Simulation summary

Task: estimate the PBEsol+DMFT at 600 K with a fixed double counting result for tetragonal Mn3FeAl4 intermetallic (P4/mmm, tetragonal).
Answer: DMFT magnetic-ion character of the band-edge states (lesser of the two edge values, 0 if there is no gap or a broad band defines it) 0.00 % and site-averaged persistent magnetic moment μ_Mn in DMFT 2.55 μB

Task: estimate the DFT-HSE06 result for the (0001) surface of Sc2Pd2Sn (R-3m) (4.9 Å film) (remark: doubtful: it includes the strain energy of another functional's geometry).
Answer: surface energy 1.33 J/m2

Task: estimate the DFT-HSE06 result for triclinic cesium magnesium beryllium chloride (CsMgBeCl5) (P1, triclinic).
Answer: calculated band gap 6.65 eV

Q: What does r2SCAN with HSE06 band edges give for a S-site vacancy in orthorhombic Cu2HgSiSe2S2 (Fmm2, orthorhombic) (defect formation energy minimized over growth conditions)?
A: The energy of formation for net charge +2 with the electron chemical potential at the VBM is 0.75 eV, the energy of formation for net charge +1 with the electron chemical potential at the VBM is 1.84 eV, the energy of formation for net charge 0 with the electron chemical potential at the VBM is 1.08 eV, the energy of formation for net charge -1 with the electron chemical potential at the VBM is 2.45 eV and the energy of formation for net charge -2 with the electron chemical potential at the VBM is 4.00 eV.

Q: What does DFT-r2SCAN give for orthorhombic Nb12IrPt3 intermetallic (Pmmm, orthorhombic)?
A: The width of the hyperbolic frequency range is 0.00 eV and the average interband ε₂ between 800 and 2500 nm is 69.

Q: What does DFT-PBEsol give for GaAl2P3 (Imm2) (+2% uniaxial strain along [100]) (remark: without LO-TO splitting)?
A: The highest optical phonon frequency at Γ is 437 cm^-1.

Task: estimate the r2SCAN+rVV10 shifted to the HSE06 gap result for triclinic C20H14O2 (P-1, triclinic).
Answer: long-wavelength limit of the optical refractive index n_∞ 1.86, electronic part of the relative permittivity (ε_el) 3.45, index of refraction at 589 nm 1.92, optical birefringence (λ → ∞) 0.427, birefringence at 589 nm 0.494 and ν_d 17

Q: What does DD-RSH-CAM give for monoclinic ordered Sc0.5Al0.5N (C2/m, monoclinic)?
A: The calculated min. direct gap is 3.283 eV.

Q: What does DFT-r2SCAN give for trigonal Ti3NbAl2 intermetallic (P-3m1, trigonal)?
A: The calculated band gap is 0.00 eV.

Q: What does r2SCAN with HSE06 band edges give for interstitial Zn in monoclinic calcium zinc oxide (Ca5ZnO6) (C2/m, monoclinic) (remark: further charges may be stable)?
A: The (2+/+) charge transition level above the VBM is 3.50 eV, the (2+/+) charge transition level below the CBM is 1.65 eV, the (+/0) charge transition level above the VBM is 3.81 eV and the (+/0) charge transition level below the CBM is 1.34 eV.

Q: What does r2SCAN+rVV10 shifted to the HSE06 gap give for C10H8Er2N4O14S (C2/c) (remark: 4f levels left out)?
A: The photon energy at which the direct absorption coefficient reaches 1 μm⁻¹ is 4.65 eV, the calculated offset of the absorption onset above the band gap is 0.01 eV, the photon energy at which the direct absorption coefficient reaches 10 μm⁻¹ is 4.72 eV, the absorption coefficient at 589 nm from direct transitions is 0.00 per μm and the ideal solar cell efficiency for a 0.5 μm thick absorber with direct absorption only is 0.0 %.

Task: estimate the DFT-HSE06 result for the (110) surface of Sr2MgZn (P4/mmm) (11.0 Å film) (remark: doubtful: it includes the strain energy of another functional's geometry).
Answer: surface energy 0.50 J/m2